First-principles data

## BaMg2AuCd (I4mm)
HSEsol+SOC results
theoretical band gap Eg: 0.00 eV

## Nb2V2CN3 (P2/m)
DFT-HSE06 results
theoretical band gap Eg: 0.00 eV

## CsLiTeCl6 (P312), at 6 GPa
revPBE0 results
theoretical band gap Eg: 3.68 eV

## In4BAs4Sb (R3m)
DFT-HSE06 results
remark: doubtful
theoretical band gap Eg: 0.31 eV